We ran r2SCAN meta-GGA on a film of CaSi₂ on 4H-SiC(0001) and found that its γ_int is 1.43 J m-2.
When Hf5Si3 on Si(110), with segregated Y is calculated with r2SCAN meta-GGA, the γ_int is 0.39 J m-2.